Calculated properties

crednerite (CuMnO$_2$), T/K = 600
functional: r2SCAN+U
frequency at which the normalised accumulated lattice thermal conductivity for 100 nm crystallites reaches 50%: 125 cm-1
frequency at which the normalised accumulated lattice thermal conductivity for 100 nm crystallites reaches 90%: 333 cm-1

AlSb in No. 136, T/K = 300
functional: r2SCAN+rVV10
frequency at which the normalised accumulated lattice thermal conductivity for 100 nm crystallites reaches 50%: 64 cm-1
frequency at which the normalised accumulated lattice thermal conductivity for 100 nm crystallites reaches 90%: 113 cm-1

YAgOTe in No. 129, T/K = 300
functional: r2SCAN
frequency at which the normalised accumulated lattice thermal conductivity for 100 nm crystallites reaches 50%: 138 cm-1
frequency at which the normalised accumulated lattice thermal conductivity for 100 nm crystallites reaches 90%: 416 cm-1

CaMg$_3$O$_4$ in No. 65, T/K = 300
functional: r2SCAN
frequency at which the normalised accumulated lattice thermal conductivity for 100 nm crystallites reaches 50%: 176 cm-1
frequency at which the normalised accumulated lattice thermal conductivity for 100 nm crystallites reaches 90%: 382 cm-1

Ca$_6$Se$_5$ in No. 12, T/K = 600
functional: r2SCAN+rVV10
frequency at which the normalised accumulated lattice thermal conductivity for 100 nm crystallites reaches 50%: 71 cm-1
frequency at which the normalised accumulated lattice thermal conductivity for 100 nm crystallites reaches 90%: 128 cm-1

Na$_2$NpPuN$_4$ in No. 10, T/K = 600
functional: r2SCAN
frequency at which the normalised accumulated lattice thermal conductivity for 100 nm crystallites reaches 50%: 78 cm-1
frequency at which the normalised accumulated lattice thermal conductivity for 100 nm crystallites reaches 90%: 242 cm-1

NbS2Br2 in C2/m, at 600 K
functional: r2SCAN+rVV10
frequency at which the normalised accumulated lattice thermal conductivity for 100 nm crystallites reaches 50%: 49 cm-1
frequency at which the normalised accumulated lattice thermal conductivity for 100 nm crystallites reaches 90%: 105 cm-1

orthorhombic perovskite CaZrS$_3$, T/K = 600
functional: r2SCAN
frequency at which the normalised accumulated lattice thermal conductivity for 100 nm crystallites reaches 50%: 56 cm-1
frequency at which the normalised accumulated lattice thermal conductivity for 100 nm crystallites reaches 90%: 170 cm-1

TiFeIrAl in No. 216, T/K = 300
functional: r2SCAN
frequency at which the normalised accumulated lattice thermal conductivity for 100 nm crystallites reaches 50%: 118 cm-1
frequency at which the normalised accumulated lattice thermal conductivity for 100 nm crystallites reaches 90%: 301 cm-1

NaHg$_2$O$_2$I in No. 180, T/K = 300
functional: r2SCAN
frequency at which the normalised accumulated lattice thermal conductivity for 100 nm crystallites reaches 50%: 40 cm-1
frequency at which the normalised accumulated lattice thermal conductivity for 100 nm crystallites reaches 90%: 114 cm-1

Ag$_2$Zn(CO$_3$)$_2$ in No. 148, T/K = 300
functional: r2SCAN
frequency at which the normalised accumulated lattice thermal conductivity for 100 nm crystallites reaches 50%: 49 cm-1
frequency at which the normalised accumulated lattice thermal conductivity for 100 nm crystallites reaches 90%: 205 cm-1

SrAuScS$_3$ in No. 11, T/K = 300
functional: r2SCAN
frequency at which the normalised accumulated lattice thermal conductivity for 100 nm crystallites reaches 50%: 64 cm-1
frequency at which the normalised accumulated lattice thermal conductivity for 100 nm crystallites reaches 90%: 197 cm-1

NiPdS$_4$ in No. 15, T/K = 300
functional: r2SCAN+rVV10
frequency at which the normalised accumulated lattice thermal conductivity for 100 nm crystallites reaches 50%: 73 cm-1
frequency at which the normalised accumulated lattice thermal conductivity for 100 nm crystallites reaches 90%: 167 cm-1

LiMn$_3$(HSeO$_3$)$_6$(SeO$_3$)$_2$ in No. 148, T/K = 300
functional: r2SCAN+U
frequency at which the normalised accumulated lattice thermal conductivity for 100 nm crystallites reaches 50%: 40 cm-1

NdBO$_3$ in No. 62, T/K = 600
functional: r2SCAN
frequency at which the normalised accumulated lattice thermal conductivity for 100 nm crystallites reaches 50%: 79 cm-1
frequency at which the normalised accumulated lattice thermal conductivity for 100 nm crystallites reaches 90%: 590 cm-1

spinel ZnMn$_2$O$_4$, T/K = 600
functional: r2SCAN+U
frequency at which the normalised accumulated lattice thermal conductivity for 100 nm crystallites reaches 50%: 90 cm-1
frequency at which the normalised accumulated lattice thermal conductivity for 100 nm crystallites reaches 90%: 347 cm-1

euclase (BeAlSiO$_4$(OH)), T/K = 300
functional: r2SCAN
frequency at which the normalised accumulated lattice thermal conductivity for 100 nm crystallites reaches 50%: 136 cm-1

Cu2MgSiSeS3 in Cm, at 300 K
functional: r2SCAN
frequency at which the normalised accumulated lattice thermal conductivity for 100 nm crystallites reaches 50%: 50 cm-1
frequency at which the normalised accumulated lattice thermal conductivity for 100 nm crystallites reaches 90%: 138 cm-1

ThNI in No. 129, T/K = 600
functional: r2SCAN+rVV10
frequency at which the normalised accumulated lattice thermal conductivity for 100 nm crystallites reaches 50%: 73 cm-1
frequency at which the normalised accumulated lattice thermal conductivity for 100 nm crystallites reaches 90%: 447 cm-1

CoTe6O13 in P-1, at 300 K
functional: r2SCAN+U
frequency at which the normalised accumulated lattice thermal conductivity for 100 nm crystallites reaches 50%: 37 cm-1
frequency at which the normalised accumulated lattice thermal conductivity for 100 nm crystallites reaches 90%: 203 cm-1

Ba$_6$SnNb$_4$O$_{18}$ in No. 166, T/K = 300
functional: r2SCAN
frequency at which the normalised accumulated lattice thermal conductivity for 100 nm crystallites reaches 50%: 63 cm-1
frequency at which the normalised accumulated lattice thermal conductivity for 100 nm crystallites reaches 90%: 306 cm-1

Co$_3$Sb$_4$O$_6$F$_6$ in No. 146, T/K = 300
functional: r2SCAN+U
frequency at which the normalised accumulated lattice thermal conductivity for 100 nm crystallites reaches 50%: 52 cm-1
frequency at which the normalised accumulated lattice thermal conductivity for 100 nm crystallites reaches 90%: 235 cm-1

ZnCr$_2$O$_6$ in No. 12, T/K = 300
functional: r2SCAN+U
frequency at which the normalised accumulated lattice thermal conductivity for 100 nm crystallites reaches 50%: 109 cm-1
frequency at which the normalised accumulated lattice thermal conductivity for 100 nm crystallites reaches 90%: 628 cm-1

Mn$_2$ZrGe$_4$O$_{12}$ in No. 125, T/K = 600
functional: r2SCAN+U
frequency at which the normalised accumulated lattice thermal conductivity for 100 nm crystallites reaches 50%: 67 cm-1
frequency at which the normalised accumulated lattice thermal conductivity for 100 nm crystallites reaches 90%: 309 cm-1